First-principles data

Task: estimate the r2SCAN+rVV10 result for Li2GaAlTe4 (I-4).
Answer: unit cell volume 473.1 Å³ and number of atoms in the cell 16